Ba4Te3 [No. 166]
functional: r2SCAN+rVV10
ρ_calc: 4.56 g/cm3
ΔE vs. competing phases: 43 meV per atom
atomisation energy per atom: 4.11 eV atom⁻¹
density of states at the Fermi energy: 0.29 per eV per atom

Sr2Co2ScN3 [No. 36]
functional: r2SCAN
ρ_calc: 4.77 g/cm3
ΔE vs. competing phases: 72 meV per atom
atomisation energy per atom: 4.85 eV atom⁻¹

Ho2ScRu2Si3 [No. 63]
functional: r2SCAN
ρ_calc: 7.51 g/cm3
ΔE vs. competing phases: 11 meV per atom
density of states at the Fermi energy: 0.41 per eV per atom

PdCuSb2 [No. 164]
functional: r2SCAN+rVV10
ρ_calc: 8.69 g/cm3
atomisation energy per atom: 3.76 eV atom⁻¹
density of states at the Fermi energy: 0.398 per eV per atom

silver bismuth disulfide [No. 62]
functional: r2SCAN
ρ_calc: 6.26 g/cm3
ΔE vs. competing phases: 21 meV per atom
atomisation energy per atom: 3.06 eV atom⁻¹
measured: AgBiS2 (matildite, P-3m1): density = 7.07 g/cm³

B20 chromium monogermanide, (001)-plane biaxial strain: -1%
functional: PBEsol
ρ_calc: 8.075 g/cm3
mean NN distance: 2.371 Å
shortest Ge–neighbor distance in the first coordination shell: 2.371 Å
first-shell Ge bond distance (max.): 2.918 Å
strain perpendicular to the (001) plane: 0.716 %

Lu4Cu3ZnSn4 [No. 156]
functional: r2SCAN
ρ_calc: 9.61 g/cm3
ΔE vs. competing phases: 32 meV per atom
atomisation energy per atom: 4.19 eV atom⁻¹
density of states at the Fermi energy: 0.26 per eV per atom

Co23B6 [Fm-3m]
functional: r2SCAN
ρ_calc: 8.48 g/cm3
atomisation energy per atom: 5.09 eV atom⁻¹
density of states at the Fermi energy: 0.76 per eV per atom

amorphous Ge36Te39S25
functional: r2SCAN+rVV10
remark: a learned potential made the glass
density d: 4.55 g/cm3

Sr16AuHf7O32 [No. 10]
functional: PBE0
ρ_calc: 6.58 g/cm3

a-Al0.9Ti0.1O1.55
functional: r2SCAN+rVV10
remark: a learned potential made the glass
volumetric mass density: 3.267 g/cm3
Young's modulus of elasticity: 158.102 GPa
mean coordination of the cations: 4.725
average bond length: 1.826 Å
ΔE_form: -3.224 eV atom⁻¹

MnNi2CuN [No. 123]
functional: r2SCAN
ρ_calc: 7.74 g/cm3